- V4Al3 in No. 139: r²SCAN crystal binding energy relative to isolated atoms 4.45 eV/atom, electronic DOS g(E_F) 0.50 per eV per atom, unenhanced Sommerfeld coefficient γ 8.26 mJ/(mol K²), crystallographic density D_x 4.76 g/cm3
- Nb3VMn4 in No. 123: r²SCAN crystal binding energy relative to isolated atoms 4.62 eV/atom, electronic DOS g(E_F) 0.51 per eV per atom, unenhanced Sommerfeld coefficient γ 9.52 mJ/(mol K²), crystallographic density D_x 7.91 g/cm3
- Nb2Mn3Ni in No. 194: r²SCAN crystal binding energy relative to isolated atoms 4.63 eV/atom, electronic DOS g(E_F) 0.95 per eV per atom, unenhanced Sommerfeld coefficient γ 13.38 mJ/(mol K²), crystallographic density D_x 7.96 g/cm3
- Mg2In8Al in No. 123: r²SCAN crystal binding energy relative to isolated atoms 2.40 eV/atom, electronic DOS g(E_F) 0.40 per eV per atom, unenhanced Sommerfeld coefficient γ 10.3 mJ/(mol K²), crystallographic density D_x 6.12 g/cm3
- La2CrNi3As4 in No. 115: r²SCAN crystal binding energy relative to isolated atoms 4.56 eV/atom, electronic DOS g(E_F) 0.41 per eV per atom, unenhanced Sommerfeld coefficient γ 9.7 mJ/(mol K²), crystallographic density D_x 7.54 g/cm3
- LaMn2Ir3 in P6/mmm: r²SCAN crystal binding energy relative to isolated atoms 5.84 eV/atom, electronic DOS g(E_F) 0.57 per eV per atom, unenhanced Sommerfeld coefficient γ 8.04 mJ/(mol K²), crystallographic density D_x 13.07 g/cm3, ΔE_f with SOC -0.546 eV/atom
- In2Ga in No. 12: r²SCAN crystal binding energy relative to isolated atoms 2.48 eV/atom, electronic DOS g(E_F) 0.38 per eV per atom, unenhanced Sommerfeld coefficient γ 2.67 mJ/(mol K²), crystallographic density D_x 6.96 g/cm3
- CaMgIr2Ga2 in P-3m1: r²SCAN crystal binding energy relative to isolated atoms 4.54 eV/atom, electronic DOS g(E_F) 0.31 per eV per atom, unenhanced Sommerfeld coefficient γ 4.38 mJ/(mol K²), crystallographic density D_x 8.92 g/cm3, ΔE_f with SOC -0.567 eV/atom
- BaNiRh2 in No. 166: r²SCAN crystal binding energy relative to isolated atoms 4.48 eV/atom, electronic DOS g(E_F) 0.78 per eV per atom, unenhanced Sommerfeld coefficient γ 7.36 mJ/(mol K²), crystallographic density D_x 7.45 g/cm3
- La5Ag in No. 123: r²SCAN crystal binding energy relative to isolated atoms 3.86 eV/atom, electronic DOS g(E_F) 1.29 per eV per atom, unenhanced Sommerfeld coefficient γ 18.18 mJ/(mol K²), crystallographic density D_x 6.36 g/cm3
- HfTiMn4 in R3m: r²SCAN crystal binding energy relative to isolated atoms 4.12 eV/atom, electronic DOS g(E_F) 0.63 per eV per atom, unenhanced Sommerfeld coefficient γ 8.88 mJ/(mol K²), crystallographic density D_x 8.29 g/cm3, ΔE_f with SOC -0.130 eV/atom
- Cr6FeRh5 in No. 71: r²SCAN crystal binding energy relative to isolated atoms 4.49 eV/atom, electronic DOS g(E_F) 0.94 per eV per atom, unenhanced Sommerfeld coefficient γ 26.5 mJ/(mol K²), crystallographic density D_x 9.01 g/cm3
- TiNb2Mn3 in No. 123: r²SCAN crystal binding energy relative to isolated atoms 4.57 eV/atom, electronic DOS g(E_F) 0.52 per eV per atom, unenhanced Sommerfeld coefficient γ 7.32 mJ/(mol K²), crystallographic density D_x 7.96 g/cm3
- In8GaSn2 in No. 71: r²SCAN crystal binding energy relative to isolated atoms 2.53 eV/atom, electronic DOS g(E_F) 0.41 per eV per atom, unenhanced Sommerfeld coefficient γ 10.7 mJ/(mol K²), crystallographic density D_x 6.94 g/cm3, ΔE_f with SOC 0.066 eV/atom
- TaVAl in No. 38: r²SCAN crystal binding energy relative to isolated atoms 5.67 eV/atom, electronic DOS g(E_F) 0.65 per eV per atom, unenhanced Sommerfeld coefficient γ 4.62 mJ/(mol K²), crystallographic density D_x 9.33 g/cm3, ΔE_f with SOC -0.267 eV/atom
- Ti4Mn2In5 in No. 10: r²SCAN crystal binding energy relative to isolated atoms 3.58 eV/atom, electronic DOS g(E_F) 0.53 per eV per atom, unenhanced Sommerfeld coefficient γ 13.6 mJ/(mol K²), crystallographic density D_x 6.99 g/cm3